LuVO4(100)/RbDyO2(0001) | r2SCAN+rVV10 with HSE06 band edges (remark: 4f levels left out) | valence offset (film less substrate): -3.37 eV | conduction offset (film less substrate): -3.98 eV
ZnSnP2(110)/AlInP2(100) [zincblende (110)] | r2SCAN+rVV10 with dielectric-dependent hybrid r2SCAN band edges (remark: not checked against measurements) | valence offset (film less substrate): 0.37 eV | conduction offset (film less substrate): -0.22 eV
LaAsTe(100)/PbF2(111) | r2SCAN+rVV10 with HSE06 band edges | valence offset (film less substrate): 4.64 eV | conduction offset (film less substrate): -0.330 eV
AlInP2(100) [zincblende (110)]/AlGaAs2(100) [zincblende (110)] | r2SCAN+rVV10 with HSE06 band edges | valence offset (film less substrate): -0.434 eV | conduction offset (film less substrate): 0.00291 eV
MgCl2(0001)/BaTiF6(11-20) | r2SCAN+rVV10 with HSE06 band edges | valence offset (film less substrate): 1.70 eV | conduction offset (film less substrate): 2.06 eV
InGaP2(100) [zincblende (110)]/SiGe(110) | r2SCAN+rVV10 with HSE06 band edges (remark: not checked against measurements) | valence offset (film less substrate): -0.65 eV | conduction offset (film less substrate): 0.13 eV
I-42d CdSnP2(100) on I-42d MgGeAs2(001), fit 3 | r2SCAN+rVV10 with dielectric-dependent hybrid r2SCAN band edges (remark: not checked against measurements) | valence offset (film less substrate): -0.08 eV | conduction offset (film less substrate): -0.47 eV
InN(11-20)/cubic SrZrO3(100) | r2SCAN+rVV10 with HSE06 band edges | valence offset (film less substrate): 1.16 eV | conduction offset (film less substrate): -3.01 eV
P4/nmm BiOBr(001) on P4mm BaTiO3(100) | r2SCAN+rVV10 with HSE06 band edges | valence offset (film less substrate): -1.27 eV | conduction offset (film less substrate): -1.76 eV
F-43m ZnS(110) on Fm-3m NaI(110), fit 3 | r2SCAN+rVV10 with HSE06 band edges | valence offset (film less substrate): -0.0402 eV | conduction offset (film less substrate): -1.10 eV
AlF3(11-20)/tetragonal BaTiO3(110) | r2SCAN+rVV10 with HSE06 band edges | valence offset (film less substrate): -3.68 eV | conduction offset (film less substrate): 3.78 eV
La2Hf2O7(110)/CuGaS2(110) | r2SCAN+rVV10 with HSE06 band edges | valence offset (film less substrate): -1.92 eV | conduction offset (film less substrate): 1.80 eV